1. Li₂MgPdO₃ (Pmmm, no. 47): DFT (r2SCAN) unit cell volume (Z = 3) 214.6 Å³
2. NiRh₂Ge₃ (P3̄m1, no. 164): DFT (r2SCAN) conventional cell volume (6 atoms) 82.38 Å³
3. Hf₆FeZn₂ (P6̄2m, no. 189): DFT (r2SCAN) unit-cell volume (9 atoms) 172.1 Å³
4. LiMnF₃ (P1, no. 1): DFT (r2SCAN) unit-cell volume 221.8 Å³, number of atoms in the cell 20
5. NH₄P (P1̄, no. 2): PBE+D3 unit cell volume (12 atoms) 125.9 Å³
6. Ta₂Cr₃Fe (R3̄m, no. 166): DFT (r2SCAN) (remark: doubtful) unit cell volume (hexagonal axes) 244.0 Å³, number of atoms in the cell 18, volume per atom 13.56 Å³
7. SiGeCl4 (Pmn21): DFT (LDA) cell volume V 307.3 Å³, number of atoms in the cell 12
8. Z phase (NbCrN): CHGNet 0.3.0 (machine-learned potential) conventional cell volume 68.17 Å³, number of atoms in the cell 6, volume per atom 11.36 Å³